formula; symmetry; theory; remark; result; measured
MgMnB2O5; P-1; r2SCAN+U; -; "energy above the ground-state hull 0.0 meV per atom; density ρ 3.35 g/cm³"; -
Ba2CeF8; C2/m; r2SCAN; -; "energy above the ground-state hull 22 meV per atom; cohesive energy per atom 5.50 eV/atom; density ρ 5.48 g/cm³"; -
Ca2CoNbO6; P2_1/m; r2SCAN+U; -; "energy above the ground-state hull 39 meV per atom; density ρ 4.69 g/cm³"; -
Zr3Br4Cl2; P3m1; r2SCAN+rVV10; -; "energy above the ground-state hull 15 meV per atom; cohesive energy per atom 4.62 eV/atom; density ρ 5.04 g/cm³"; -
C7H5MnNO5; P2_1/c; r2SCAN+rVV10; -; "energy above the ground-state hull 178 meV per atom; cohesive energy per atom 5.31 eV/atom; density ρ 2.14 g/cm³"; -
CaBiCoO5; P2_1/c; r2SCAN+U; -; "energy above the ground-state hull 113 meV per atom; density ρ 5.30 g/cm³; formation energy with SOC -1.556 eV/atom"; -
Cs3CeDy3Se8; R-3m; r2SCAN+rVV10; 4f levels left out; "energy above the ground-state hull 18 meV per atom; density ρ 5.43 g/cm³"; -
K3CuO3; P-1; r2SCAN; -; "energy above the ground-state hull 0.0 meV per atom; cohesive energy per atom 3.37 eV/atom; density ρ 3.20 g/cm³"; -
C14H18Co2N2O14; P-1; r2SCAN+U+rVV10; -; "energy above the ground-state hull 139 meV per atom; density ρ 2.03 g/cm³"; -
CsZn4SbO7; P6_3mc; r2SCAN; -; "energy above the ground-state hull 0.0 meV per atom; cohesive energy per atom 3.90 eV/atom; density ρ 6.27 g/cm³; formation energy with SOC -1.668 eV/atom"; -
lammerite (copper(II) orthoarsenate); -; r2SCAN+U; -; "energy above the ground-state hull 18 meV per atom; density ρ 5.34 g/cm³"; density 5.032 g/cm³ (synthetic monoclinic P21/c, X-ray density from cell)
Rb2MgNiF6; P4/mmm; r2SCAN+U; -; "energy above the ground-state hull 1 meV per atom; density ρ 4.54 g/cm³"; -
TlCuScCl6; C2; r2SCAN+rVV10; -; "energy above the ground-state hull 38 meV per atom; cohesive energy per atom 3.70 eV/atom; density ρ 3.59 g/cm³; formation energy with SOC -1.612 eV/atom"; -
Cs4Rb2AuO; Cm; r2SCAN; -; "energy above the ground-state hull 56 meV per atom; cohesive energy per atom 1.79 eV/atom; density ρ 2.89 g/cm³; formation energy with SOC -0.469 eV/atom"; -
Sc2Te2S2O13; P-1; r2SCAN; -; "energy above the ground-state hull 0.0 meV per atom; cohesive energy per atom 4.95 eV/atom; density ρ 4.01 g/cm³; formation energy with SOC -2.024 eV/atom"; -
Ba12Au6Sb; Im-3; r2SCAN; -; "energy above the ground-state hull 49 meV per atom; cohesive energy per atom 3.15 eV/atom; density ρ 6.32 g/cm³; formation energy with SOC -0.653 eV/atom"; -
Tl2Bi2SnS6; P-31m; r2SCAN+rVV10; -; "energy above the ground-state hull 54 meV per atom; cohesive energy per atom 3.34 eV/atom; density ρ 6.26 g/cm³; formation energy with SOC -0.362 eV/atom"; -
Cs2NbTeS2; C2/m; r2SCAN+rVV10; -; "energy above the ground-state hull 57 meV per atom; cohesive energy per atom 4.13 eV/atom; density ρ 3.97 g/cm³; formation energy with SOC -1.302 eV/atom"; -
copper oxoselenite-II; -; r2SCAN+U; -; "energy above the ground-state hull 0.0 meV per atom; density ρ 5.08 g/cm³"; -
LiNbRuSn; F-43m; r2SCAN; -; "energy above the ground-state hull 0.0 meV per atom; cohesive energy per atom 4.83 eV/atom; density ρ 8.47 g/cm³; formation energy with SOC -0.433 eV/atom"; -
KCeTe2; R-3m; r2SCAN+rVV10; -; "energy above the ground-state hull 0.0 meV per atom; cohesive energy per atom 4.24 eV/atom; density ρ 4.78 g/cm³; formation energy with SOC -1.659 eV/atom"; -
Ba2La2Mg2TiWO12; P-3m1; r2SCAN; -; "energy above the ground-state hull 45 meV per atom; cohesive energy per atom 6.35 eV/atom; density ρ 6.73 g/cm³; formation energy with SOC -3.241 eV/atom"; -
PN4H8I; P4/nbm; r2SCAN+rVV10; -; "energy above the ground-state hull 11 meV per atom; cohesive energy per atom 3.53 eV/atom; density ρ 2.20 g/cm³; formation energy with SOC -0.462 eV/atom"; -
K4ThSe4; C2/m; r2SCAN+rVV10; -; "energy above the ground-state hull 67 meV per atom; cohesive energy per atom 3.91 eV/atom; density ρ 3.57 g/cm³; formation energy with SOC -1.597 eV/atom"; -
C12H14FeN2O2S2; P-1; r2SCAN+rVV10; -; "energy above the ground-state hull 211 meV per atom; cohesive energy per atom 4.77 eV/atom; density ρ 1.73 g/cm³"; -
C16H14; P21; r2SCAN+rVV10; -; "energy above the ground-state hull 179 meV per atom; cohesive energy per atom 5.17 eV/atom; density ρ 1.27 g/cm³"; -
Li2(OH)At; Pnma; r2SCAN; -; "energy above the ground-state hull 0.0 meV per atom; density ρ 3.96 g/cm³; formation energy with SOC -1.431 eV/atom"; -
C6H13NO4; P2/c; r2SCAN+rVV10; -; "energy above the ground-state hull 154 meV per atom; cohesive energy per atom 4.34 eV/atom; density ρ 1.30 g/cm³"; -
RbK2PaS4; P2/m; r2SCAN+rVV10; -; "energy above the ground-state hull 54 meV per atom; cohesive energy per atom 4.42 eV/atom; density ρ 3.69 g/cm³; formation energy with SOC -1.693 eV/atom"; -
RbSmGeS4; P2_1/m; r2SCAN+rVV10; 4f levels left out; "energy above the ground-state hull 0.0 meV per atom; density ρ 3.96 g/cm³"; -
sodium plumbite; Pbcn; r2SCAN; -; "energy above the ground-state hull 0.0 meV per atom; cohesive energy per atom 3.58 eV/atom; density ρ 5.49 g/cm³; formation energy with SOC -1.416 eV/atom"; -
K2GeSe3; P-1; r2SCAN+rVV10; -; "energy above the ground-state hull 0.0 meV per atom; cohesive energy per atom 3.34 eV/atom; density ρ 3.49 g/cm³"; density 3.48 g/cm³ (triclinic, directly measured density)